{"formula": "K5H4F", "sg": "R-3m", "case": "+1.2% shear, axes [0001] and [11-20]", "xc": "HSE06", "remark": "without LO-TO splitting", "highest zone-center phonon frequency [cm-1]": 803}
{"formula": "SnCuF6", "sg": "P-1", "case": "-3% uniaxial deformation along [010]", "xc": "CHGNet 0.3.0 (machine-learned potential)", "remark": "without LO-TO splitting", "highest zone-center phonon frequency [cm-1]": 504}
{"formula": "Tl3Pd2", "sg": "P-3m1", "case": "biaxial ε∥ = -2.4%, (10-10) plane", "xc": "PBEsol", "remark": "without LO-TO splitting", "highest zone-center phonon frequency [cm-1]": 176}
{"formula": "Mg2Cd2SeS3", "sg": "C2", "xc": "HISS", "remark": "without LO-TO splitting", "highest zone-center phonon frequency [cm-1]": 349}